Q: What does HSE06 with spin–orbit coupling give for electrons as charge carriers in Ag₃PO₄ (silver phosphate) in Pmn2₁?
A: The largest ratio of power factor to scattering time at 300 K is 2.8 ×10¹⁰ W/(m K² s), the largest ratio of power factor to scattering time at 600 K is 7.7 ×10¹⁰ W/(m K² s) and the largest ratio of power factor to scattering time at 900 K is 14 ×10¹⁰ W/(m K² s).

Q: What does HSE06 with spin–orbit coupling give for positive charge carriers (holes) in Ba₃TeS₂ in P3̄m1?
A: The largest ratio of power factor to scattering time at 300 K is 3.6 ×10¹⁰ W/(m K² s), the largest ratio of power factor to scattering time at 600 K is 7.2 ×10¹⁰ W/(m K² s) and the largest ratio of power factor to scattering time at 900 K is 14 ×10¹⁰ W/(m K² s).

Q: What does r2SCAN with spin–orbit coupling give for electrons as charge carriers in CdBa₂As₂ in Cmc2₁ (remark: The undoped crystal's own electrons and holes change the coefficient by 10 μV/K or more up to 10¹⁸ per cm³ at 900 K, and the second set's often at heavier doping and lower temperature too. Those values hang on the gap, and on giving electrons and holes the same relaxation time. r2SCAN usually makes a gap too narrow. HSE06 gives these bands a gap of 1.03 eV)?
A: The largest ratio of power factor to scattering time at 300 K is 1.8 ×10¹⁰ W/(m K² s), the largest ratio of power factor to scattering time at 600 K is 6.3 ×10¹⁰ W/(m K² s) and the largest ratio of power factor to scattering time at 900 K is 13 ×10¹⁰ W/(m K² s).

Q: What does HSE06 with spin–orbit coupling give for electrons in LiGaSi in F-43m?
A: The largest ratio of power factor to scattering time at 300 K is 12 ×10¹⁰ W/(m K² s), the largest ratio of power factor to scattering time at 600 K is 46 ×10¹⁰ W/(m K² s) and the largest ratio of power factor to scattering time at 900 K is 110 ×10¹⁰ W/(m K² s).

Q: What does r2SCAN with spin–orbit coupling give for electrons as charge carriers in Al₂CuAgTe₄ in I4̄?
A: The peak τ-scaled power factor σS²/τ at 300 K under the constraint abs(S) ≥ 100 μV K⁻¹ is 1.7 ×10¹⁰ W/(m K² s) and the peak τ-scaled power factor σS²/τ at 600 K under the constraint abs(S) ≥ 100 μV K⁻¹ is 47 ×10¹⁰ W/(m K² s).

Task: estimate the HSE06 with spin–orbit coupling result for positive charge carriers (holes) in ZrMgY₂O₆ in P2₁/c.
Answer: largest ratio of power factor to scattering time at 300 K 10 ×10¹⁰ W/(m K² s), largest ratio of power factor to scattering time at 600 K 20 ×10¹⁰ W/(m K² s) and largest ratio of power factor to scattering time at 900 K 23 ×10¹⁰ W/(m K² s)

Task: estimate the r2SCAN with spin–orbit coupling result for positive charge carriers (holes) in orthorhombic calcium bismuth tantalate (remark: The holes are so heavy that they may hop rather than move in bands, which the calculation assumes).
Answer: largest ratio of power factor to scattering time at 300 K 13 ×10¹⁰ W/(m K² s), largest ratio of power factor to scattering time at 600 K 19 ×10¹⁰ W/(m K² s) and largest ratio of power factor to scattering time at 900 K 20 ×10¹⁰ W/(m K² s)

Q: What does HSE06 with spin–orbit coupling give for electrons in BaIn2Se2S2 in Cccm?
A: The peak τ-scaled power factor σS²/τ at 300 K under the constraint abs(S) ≥ 100 μV K⁻¹ is 2.8 ×10¹⁰ W/(m K² s).